First-principles data

In$_{2}$Rh$_{2}$Zr in P$\bar{3}$m1, trigonal by r2SCAN meta-GGA → spectral reflectance R(λ) at 450 nm 49 %, spectral reflectance R(λ) at 550 nm 45 %, spectral reflectance R(λ) at 633 nm 49 %, spectral reflectance R(λ) at 650 nm 50 %
Au$_{4}$C$_{6}$Ta$_{3}$Ti$_{6}$ in R$\bar{3}$m, rhombohedral by r2SCAN meta-GGA → atomic volume 13.2 Å³/atom
Cu$_{2}$S$_{3}$Sc in Cmmm, orthorhombic by r2SCAN meta-GGA → atomic volume 17.6 Å³/atom
Al$_{5}$FeHf in P4/mmm, tetragonal by r2SCAN meta-GGA → maximum atomic magnetic moment μ$_{max}$ 1.27 μB, μ$_{0M}$ 0.00 T, absolute spin polarisation at the Fermi level 0.00 %, energy change from FM to the most stable non-FM ordering -35 meV per magnetic atom